Crystal, Space group, Functional, Magnetic moment per formula unit [μB]
LaP2PdRh, P4/nmm, r2SCAN, 0.00